Simulation summary

- InS (R3m), T/K = 600: r2SCAN+rVV10 median vg of heat-carrying phonons along the κ_max direction 1.6 km s⁻¹, median τph (heat carriers, highest-κ direction) 15 ps